DFT results

monoclinic Pd₈Al₂Sb (No. 12) | DFT (PBEsol) | cell volume: 329.4 Å³ | number of formula units Z: 2 | volume per atom: 14.97 Å³
tetragonal Cu₂Bi₂O₂SSe (No. 99) | rVV10 | cell volume: 140.1 Å³ | number of atoms in the cell: 8 | volume per atom: 17.51 Å³
Li2HgRhF8 (Cmmm) | DFT (r2SCAN) | cell volume (Z = 2): 296.9 Å³ | volume per atom: 12.37 Å³
monoclinic SbSI (antimony sulfoiodide) (No. 12) | r²SCAN+D4 | cell volume: 371.6 Å³ | number of formula units Z: 4 | volume per atom: 30.97 Å³
S (P3121) | PBE+D3(BJ) | cell volume (3 atoms): 71.36 Å³ | volume per atom: 23.79 Å³
MgAl2SnO6 (P-3m1) | r²SCAN+D3(BJ) | cell volume (Z = 1): 110.2 Å³
orthorhombic HfTaSi (No. 62) | AM05 | cell volume (12 atoms): 206.1 Å³
hexagonal Nb₆FeSb₂ (No. 189) | DFT (PBEsol) | cell volume (Z = 1): 159.6 Å³
rhombohedral Ga₄Al₃P₇ (No. 160) | DFT (PBE) | cell volume (hexagonal axes, 42 atoms): 876.0 Å³
rhombohedral WMoFe₂ (No. 160) | DFT (PBEsol) | cell volume (hexagonal axes): 763.2 Å³ | number of formula units Z: 15 | volume per atom: 12.72 Å³
orthorhombic AlGaNAs (No. 25) | DFT (PBEsol) | cell volume (Z = 1): 64.13 Å³ | volume per atom: 16.03 Å³
tetragonal Rb₃Hg₂F₇ (No. 139) | DFT (r2SCAN) | cell volume: 472.6 Å³ | number of atoms in the cell: 24
tetragonal RuPtAl₂ (No. 123) | r²SCAN+SOC | cell volume: 54.34 Å³ | number of formula units Z: 1 | volume per atom: 13.59 Å³
tetragonal AlCo₂Ag (No. 123) | MACE-MPA-0 (machine-learned potential) | cell volume: 52.93 Å³ | number of atoms in the cell: 4
NaLi2Rh3O6 (R-3) | hybrid DFT (HSE06) | cell volume (hexagonal axes, 36 atoms): 365.3 Å³
hexagonal BaAuSi (No. 194) | DFT (r2SCAN) | cell volume (Z = 2): 163.0 Å³
cubic EuRu₄P₁₂ (No. 204) | DFT (r2SCAN) | cell volume (Z = 2): 525.3 Å³
orthorhombic ScCr₆Ge₆ (No. 38) | DFT (r2SCAN) | cell volume: 395.5 Å³ | number of atoms in the cell: 26
orthorhombic Ba₄Ni₃O₁₀ (No. 64) | DFT (r2SCAN) | cell volume: 930.2 Å³ | number of atoms in the cell: 68 | volume per atom: 13.68 Å³
cubic ScCuPtSn (No. 216) | PET-MAD-S 1.6 (machine-learned potential) | cell volume: 271.1 Å³ | number of atoms in the cell: 16 | volume per atom: 16.94 Å³
tetragonal NiAg₄Cu₂ (No. 139) | DFT (r2SCAN) | cell volume: 220.2 Å³ | number of formula units Z: 2
hexagonal Mg₂W₃O₈ (No. 186) | hybrid DFT (HSE06) (remark: doubtful: the cells may differ in a second way, such as a distortion that only some of them made, so their differences needn't come from the stated change) | cell volume: 298.2 Å³ | number of atoms in the cell: 26 | volume per atom: 11.47 Å³
TaNb2W8 (C2/m) | r²SCAN+rVV10 | cell volume (22 atoms): 357.5 Å³ | volume per atom: 16.25 Å³
TaW (Cmmm) | DFT (PBE) | cell volume (4 atoms): 68.17 Å³ | volume per atom: 17.04 Å³